Calculated properties

Calculations on sodium barium plutonium oxide (Na2BaPu2O7) (space group I4/mmm) with r²SCAN yield an energy above hull of 53 meV/atom, a cohesive energy of 5.36 eV/atom and a density of 7.00 g/cm³.
With GGA-PBEsol, we obtain for ordered MnSe0.125Te0.875 (space group P3m1) (remark: not the ground state) a magnetic moment of 2.46 μB per atom.